DFT results

## orthorhombic cobalt digermanide (CoGe2) (Pnnm), using the IrGe2 cell parameters
GGA-PBEsol results
remark: doubtful
spin polarization near the Fermi level: -21.00 %

## hexagonal Mg2RuSi (P63/mmc)
r²SCAN results
principal EFG component Vzz at the Mg site: -0.35 ×10²¹ V/m²
Mg quadrupolar asymmetry parameter ηQ: 0.00
magnitude of CQ(Mg): 1.70 MHz
position of the highest-frequency peak in the magnesium NQR spectrum: 0.510 MHz
principal EFG component Vzz at the Ru site: -6.32 ×10²¹ V/m²
Ru quadrupolar asymmetry parameter ηQ: 0.00

## ZnTe(001)/TiPt3 interface
r²SCAN results
interfacial energy: 1.05 J/m²

## monoclinic Tl2PbHg2Se4 (C2/m)
r²SCAN+rVV10 results
6s orbital population per Tl atom (occupied states): 1.9
DOS-weighted average of E − E_VBM over occupied Tl 6s states: -4.78 eV
6p orbital population per Tl atom (occupied states): 1.0
6s orbital population per Pb atom (occupied states): 2.0
DOS-weighted average of E − E_VBM over occupied Pb 6s states: -7.37 eV
6p orbital population per Pb atom (occupied states): 1.7

## orthorhombic Ba5(BO3)3Br (C2221)
r²SCAN results
maximum TSM electromechanical coupling k²: 2.4 %
highest transverse thin-film piezoelectric coefficient e31,f: 0.42 C/m²
energy harvesting figure of merit in the optimum orientation: 1.6 GPa

## hexagonal indium monofluoride (InF) (P63/m)
r²SCAN+rVV10 shifted to the HSE06 gap results
long-wavelength refractive index: 2.68
optical dielectric constant: 7.18
n at 589 nm: 3.70
double refraction at long wavelengths: 0.658
birefringence Δn at 589 nm: 2.290
lowest photon energy with direct absorption coefficient α_dir ≥ 1 μm⁻¹: 1.99 eV

## tetragonal AgAlSnS4 (I-4)
r²SCAN results
principal EFG component Vzz at the Ag site: 4.08 ×10²¹ V/m²
Ag quadrupolar asymmetry parameter ηQ: 0.00
principal EFG component Vzz at the Al site: 0.81 ×10²¹ V/m²
Al quadrupolar asymmetry parameter ηQ: 0.00
magnitude of CQ(Al): 2.89 MHz
position of the highest-frequency peak in the aluminum NQR spectrum: 0.866 MHz

## tetragonal TiSnTe4 (I-4)
PET-OMAD-S (machine-learned potential) results
softest optical mode frequency at q = 0 (negative if unstable): 33.43 cm⁻¹

## Y4Al2O9 (P21/c), Mg on Y's site, site 4e at 0.41 0.63 0.06
r²SCAN with HSE06 band edges results
remark: further charges may be stable
PL FWHM (300 K, electron capture, initial charge 0): 0.73 eV

## monoclinic La2GeS5 (P21/c), absolute temperature 600 K
r²SCAN results
frequency at 50% cumulative lattice thermal conductivity for 100 nm grains: 40 cm⁻¹
frequency at 90% cumulative lattice thermal conductivity for 100 nm grains: 94 cm⁻¹

## hexagonal FrIrO3 (P63/mmc)
r²SCAN results
CIELAB lightness L*: 47
colour parameter a*: 10
CIELAB b* (+ yellow, − blue): -10
CIE 1976 a,b chroma: 15

## monoclinic LiUGeO5 (C2/c)
r²SCAN+U results
E above hull: 43 meV atom⁻¹
ρ_calc: 5.97 g/cc

## cubic MnCuAuZn (F-43m)
r²SCAN results
ε′(633 nm): -11
imaginary part of the relative permittivity at 633 nm: 7.4

## orthorhombic Mg5Ga2Sn2 (Cmce)
r²SCAN results
4s orbital population per Ga atom (occupied states): 1.5
barycentre of the filled part of the Ga 4s band referenced to the Fermi energy: -6.41 eV
4p orbital population per Ga atom (occupied states): 3.3
barycentre of the filled part of the Ga 4p band referenced to the Fermi energy: -2.62 eV
5s orbital population per Sn atom (occupied states): 1.8
barycentre of the filled part of the Sn 5s band referenced to the Fermi energy: -7.05 eV

## rhombohedral boron monosulfide, oxygen incorporated on the sulfur sublattice
r²SCAN+rVV10 with HSE06 band edges results
(-1/0) charge transition level above the VBM: 2.32 eV
(-1/0) charge transition level below the CBM: 0.64 eV

## Mn3RuSn8 (P422)
MS2 results
magnetic moment: 0.76 μB/atom